First-principles data

Compound, Symmetry, Method, Result
RuAsSe, "P2_1/c, no. 14", r²SCAN, cell volume 211.9 Å³; number of atoms in the cell 12
rhombohedral potassium iodate, -, LDA, unit cell volume (hexagonal axes) 242.0 Å³; number of atoms in the cell 15
strontium hexaboride, "Pm-3m, no. 221", r²SCAN-L, cell volume V 73.29 Å³; number of atoms in the cell 7
WRu, "P4/mmm, no. 123", PW91, unit cell volume 29.93 Å³; number of atoms in the cell 2
Cu2HgGeS2Te2, Fmm2, r²SCAN, unit cell volume (Z = 4) 773.4 Å³
CdSiCl6, "R3, no. 146", rev-vdW-DF2, "volume of the conventional unit cell (hexagonal axes, Z = 3) 585.1 Å³"
BaPt2Al2, "I4/mmm, no. 139", SevenNet-l3i5 (machine-learned potential), unit cell volume 220.3 Å³; number of formula units Z 2; volume per atom 22.03 Å³
NbSiC2, "P6_3mc, no. 186", GGA-PBEsol, cell volume V (8 atoms) 97.27 Å³
RbAlPH, "P6_3mc, no. 186", GGA-PBEsol, cell volume V 170.6 Å³; number of formula units Z 2
Bi4SeS2, "R-3m, no. 166", r²SCAN+rVV10, "cell volume (hexagonal axes, 21 atoms) 611.7 Å³"
In2BP3O12, "P6_3/m, no. 176", B3LYP, unit cell volume 473.0 Å³; number of atoms in the cell 36
Y8Al7SbO24, "P-1, no. 2", r²SCAN0, cell volume (Z = 1) 424.0 Å³
Sr2STe, P4/mmm, SG4, volume of the unit cell 126.9 Å³; number of formula units Z 1
CdSnSSe, "R-3m, no. 166", GGA-PBEsol, "cell volume (hexagonal axes, 24 atoms) 552.6 Å³; volume per atom 23.03 Å³"
Ti5WRu4, "P4/mmm, no. 123", GGA-PBEsol, unit cell volume (10 atoms) 144.1 Å³
Zr2TiNb2N5, "I4mm, no. 107", GGA-PBEsol, conventional cell volume 216.6 Å³; number of atoms in the cell 20
CoPtSn4, "P4/mmm, no. 123", r²SCAN, unit cell volume (Z = 1) 125.5 Å³; volume per atom 20.92 Å³
LuInO2, "R3m, no. 160", r²SCAN+rVV10, volume of the unit cell (hexagonal axes) 196.4 Å³; number of formula units Z 3
chalcopyrite LiInTe2, I-42d, optB86b-vdW, unit-cell volume 533.9 Å³; number of formula units Z 4
NaAg3ZrTe4, "P-43m, no. 215", r²SCAN+rVV10, conventional cell volume 287.5 Å³; number of atoms in the cell 9; volume per atom 31.94 Å³
Cs2Se, Fdd2, PET-OMat-S (machine-learned potential), cell volume 1218 Å³; number of formula units Z 8
alpha-titanium, -, GFN1-xTB (tight binding), conventional cell volume (2 atoms) 36.59 Å³
Mn2GaB, "Pmn2_1, no. 31", GGA-PBEsol, conventional cell volume 88.15 Å³; number of atoms in the cell 8
NaTlO2, "R-3m, no. 166", r²SCAN, unit-cell volume (hexagonal axes) 161.2 Å³; number of atoms in the cell 12; volume per atom 13.43 Å³